Calculated properties

Task: estimate the r2SCAN result for the 193Ir Mössbauer parameters of Eu1 In4 Ir1 [#51].
Answer: Ir Mössbauer isomer shift with respect to iridium metal -0.40 mm/s

Task: estimate the r²SCAN+rVV10 result for Au1 Br2 K1 [#166].
Answer: hole effective mass in the ab plane 6.4 m0 and mh* along c 1.2 m0

Q: What does r²SCAN+SOC give for Cu2 Pb1 S2 Se2 Zn1 [#42]?
A: The theoretical band gap is 0.00 eV.

Q: What does SevenNet-0+D3(BJ) (machine-learned potential) give for calcium stannate [#161]?
A: The min. optical phonon freq. at Γ (imag. as negative) is 159.5 cm-1.

Q: What does r²SCAN and HSE06 give for wurtz-kesterite Ag₂FeSiS₄?
A: The maximum thickness-shear electromechanical coupling coefficient k² is 3.7 %, the largest thin-film piezoelectric coefficient e31,f is 0.40 C/m2 and the maximum harvesting FOM (e31,f)²/(ε_0ε_r) is 2.2 GPa.

Task: estimate the r2SCAN result for In1 Li2 Sr3 [#164].
Answer: n(In 5s) per atom summed over filled states 1.7, centroid of the occupied In 5s PDOS (EF = 0) -5.01 eV, n(In 5p) per atom summed over filled states 3.6 and centroid of the occupied In 5p PDOS (EF = 0) -0.89 eV

Task: estimate the r²SCAN+rVV10 result for Ag2 Br6 Te1 [#148].
Answer: exfoliation energy 13.4 meV Å⁻², E_exfol/atom 63 meV per atom and monolayer E_vac − E_VBM 6.66 eV

Task: estimate the r²SCAN+rVV10 result for Y6AuSb2 [P-62m].
Answer: principal component of the electric field gradient at the antimony site -1.51 ×10²¹ V/m², EFG asymmetry parameter η at the Sb site 0.00, size of the Sb NMR quadrupolar coupling CQ 19.8 MHz and highest ν_NQR(Sb) 5.94 MHz

Task: estimate the PBEsol result for Ba3 Sn8 Sr1 [#31].
Answer: formation enthalpy -0.60 eV/atom

Task: estimate the SevenNet-0 (machine-learned potential) result for BaTiO3 [I4/m].
Answer: formation enthalpy -3.03 eV/atom
Experiment gives BaTiO3 (P4mm) a formation enthalpy of -1647 kJ/mol (298 K).

Q: What does r²SCAN+rVV10 with HSE06 band edges give for Te vacancy in Cu2MgSiTe4 [I-42m] (in the growth that favours it most) (remark: further charges may be stable)?
A: The energy of defect formation with the Fermi level at the gap centre is 2.38 eV.

Task: estimate the LDA result for ZnSbP [I212121] (on the lattice of ZnAsP).
Answer: min. optical phonon freq. at Γ (imag. as negative) 57.29 cm-1

Task: estimate the r²SCAN+rVV10 result for an AlB2-type YSi₂ (101̄0)/AgInS₂ (110) junction, fit 4 (remark: this method failed a lab check: work of separation).
Answer: work of separation per unit area 0.968 J/m2

Q: What does the study of doping limits (r²SCAN+rVV10, against HSE06's band edges) give for GeW2Se4S [P3m1]?
A: The n-type Fermi-level limit below EC is 0.41 eV.

Q: What does HSE06 give for HfTi2Cr2N5 [R-3m] (remark: not the ground state)?
A: The net spin moment is 0.53 μB per atom.

Q: What does HSE06 give for Fe3 Ga1 Tl2 [#123] (remark: doubtful: it includes the strain energy of another functional's geometry)?
A: The formation enthalpy is 0.47 eV/atom.